Simulation summary

When ZnHfN2 in P3m1 (temperature: 300, mass of: Hf, mass: 91.2) is calculated with Boltzmann equation in r2SCAN, with Hf's mass set to 91.2, the orientation-averaged phonon thermal conductivity at 300 K from the Boltzmann transport equation using r²SCAN and a modified mass for one element is 9.19 W/m·K, the maximum directional κL at 300 K from the r2SCAN phonon Boltzmann transport equation with one element's mass modified is 9.83 W/m·K, the lattice thermal conductivity along the least conductive direction at 300 K (BTE, r2SCAN, one element's atomic mass modified) is 7.90 W/m·K, the lattice thermal conductivity anisotropy κ_max/κ_min at 300 K with one element's mass changed (BTE, r2SCAN) is 1.24, the direction-averaged κL at 300 K without isotope scattering (r2SCAN phonon BTE, modified atomic mass for one element) is 9.31 W/m·K and the mean phonon Γ/ω at 300 K (r2SCAN BTE, atomic mass of one species altered) is 3.35 %.
We ran Boltzmann equation in r2SCAN, with Sc's mass set to 102.9 on ScRhO3 in R3c (temperature: 300, grain: 20, mass of: Sc, mass: 102.9) and found that its orientation-averaged phonon thermal conductivity at 300 K from the Boltzmann transport equation using r²SCAN and a modified mass for one element is 21.81 W/m·K, its maximum directional κL at 300 K from the r2SCAN phonon Boltzmann transport equation with one element's mass modified is 26.33 W/m·K, its lattice thermal conductivity along the least conductive direction at 300 K (BTE, r2SCAN, one element's atomic mass modified) is 19.55 W/m·K, its lattice thermal conductivity anisotropy κ_max/κ_min at 300 K with one element's mass changed (BTE, r2SCAN) is 1.35, its direction-averaged κL at 300 K without isotope scattering (r2SCAN phonon BTE, modified atomic mass for one element) is 21.82 W/m·K and its mean phonon Γ/ω at 300 K (r2SCAN BTE, atomic mass of one species altered) is 1.03 %.
When Zn3BeTe4 in I-42m (temperature: 300, mass of: Be, mass: 65.4) is calculated with Boltzmann equation in r2SCAN+rVV10, with Be's mass set to 65.4, the orientation-averaged phonon thermal conductivity at 300 K from the Boltzmann transport equation using r²SCAN and a modified mass for one element is 15.76 W/m·K, the maximum directional κL at 300 K from the r2SCAN phonon Boltzmann transport equation with one element's mass modified is 16.05 W/m·K, the lattice thermal conductivity along the least conductive direction at 300 K (BTE, r2SCAN, one element's atomic mass modified) is 15.19 W/m·K, the lattice thermal conductivity anisotropy κ_max/κ_min at 300 K with one element's mass changed (BTE, r2SCAN) is 1.06, the direction-averaged κL at 300 K without isotope scattering (r2SCAN phonon BTE, modified atomic mass for one element) is 16.34 W/m·K and the mean phonon Γ/ω at 300 K (r2SCAN BTE, atomic mass of one species altered) is 0.72 %.
When ZnAlPSe in R3m (temperature: 300, mass of: Se, mass: 300.0) is calculated with Boltzmann equation in r2SCAN+rVV10, with Se's mass set to 300, the orientation-averaged phonon thermal conductivity at 300 K from the Boltzmann transport equation using r²SCAN and a modified mass for one element is 20.81 W/m·K, the maximum directional κL at 300 K from the r2SCAN phonon Boltzmann transport equation with one element's mass modified is 23.10 W/m·K, the lattice thermal conductivity along the least conductive direction at 300 K (BTE, r2SCAN, one element's atomic mass modified) is 16.23 W/m·K, the lattice thermal conductivity anisotropy κ_max/κ_min at 300 K with one element's mass changed (BTE, r2SCAN) is 1.42, the direction-averaged κL at 300 K without isotope scattering (r2SCAN phonon BTE, modified atomic mass for one element) is 24.17 W/m·K and the mean phonon Γ/ω at 300 K (r2SCAN BTE, atomic mass of one species altered) is 0.55 %.